MgGeSb2 [I-42d], wavelength: 850, thickness: 1000, diameter: 20, bias: 1, gap: HSE06, bands: hse06 by a photodiode's simulation (drift-diffusion, with HSE06's gap and carriers and r2SCAN's spectrum) => PD bandwidth 44.42 GHz, QE at 850 nm 100 %, bandwidth-efficiency product 44.41 GHz, saturation current density J_sat 3071.4 A/cm²
PbTe3 [P21/m] by a photodiode's simulation (drift-diffusion, with HSE06's gap and AMSET on r2SCAN's bands) => PD bandwidth 7.39 GHz, bandwidth-efficiency product 7.39 GHz, saturation current density J_sat 1276.0 A/cm², QE at 780 nm 100 %
Sr₃Ca₆Sn₂GeS₁₂ [Pmm2] by a photodiode's simulation (drift-diffusion, with HSE06's gap and AMSET on r2SCAN's bands) => PD bandwidth 8.28 GHz, bandwidth-efficiency product 8.09 GHz, saturation current density J_sat 1939.7 A/cm², QE at 580 nm 98 %
rhombohedral C60 polymer (C) [R-3m] by a photodiode's simulation (drift-diffusion, with HSE06's gap and carriers and r2SCAN+rVV10's spectrum) => PD bandwidth 34.30 GHz, bandwidth-efficiency product 0.066 GHz, saturation current density J_sat 7772.1 A/cm², QE at 850 nm 0.00 %